Ti3PtO in I4/mcm by r2SCAN → ⟨q$_{Bader}$⟩(Ti) 1.39 e, ⟨q$_{Bader}$⟩(Pt) -2.64 e, ⟨q$_{Bader}$⟩(O) -1.53 e
NaMg2(SO3)2(OH)·H2O in P-1 by r2SCAN+rVV10 → exfoliation energy (E$_{exf}$) 36.0 meV Å⁻², energy of exfoliation 59 meV/atom, E$_{exf}$ (unrelaxed layer) 43.3 meV Å⁻², monolayer ionization potential 5.65 eV, single-layer electron affinity 0.73 eV
Zr$_{2}$Co$_{2}$Cd in P4/mbm, no. 127, double counting: fixed, bands: r2scan, kelvin: 600 by r2SCAN+DMFT at 600 K with a fixed double counting → magnetic-ion contribution to the states at the poorer edge of the DMFT gap (0 if there is no gap or a wide band sets it) 0.00 %
Mn3GaN in Pm-3m, (310) surface by r2SCAN → work function φ 3.97 eV